DFT results

We ran DFT (LDA) on BaCu (P6₃/mmc) and found that its cell volume (Z = 4) is 254.3 Å³.

We ran DFT-PBEsol on Nb₃Co₃SnGeSi₂ (Pm) and found that its volume of the unit cell (10 atoms) is 152.1 Å³.

When Zr₃Zn₅ (Amm2) is calculated with DFT-r2SCAN, the unit cell volume is 279.7 Å³ and the number of atoms in the cell is 16.

We ran DFT-r2SCAN on La₄Pt₃Te (P6₃/mmc) and found that its volume of the unit cell (16 atoms) is 467.5 Å³.

We ran DFT-r2SCAN on RbAlO₂ (I4̄2d) and found that its unit cell volume (Z = 4) is 247.4 Å³.

When BaBePH (P3m1) is calculated with DFT-r2SCAN, the unit cell volume (Z = 1) is 69.63 Å³.

When ZrSiO₄ (P2₁/c) is calculated with DFT-PBEsol, the cell volume V is 120.5 Å³, the number of atoms in the cell is 12 and the volume per atom is 10.04 Å³.

When MgAuSb (P6₃/mmc) is calculated with PET-OMat-S (machine-learned potential), the volume of the conventional unit cell is 142.2 Å³ and the number of atoms in the cell is 6.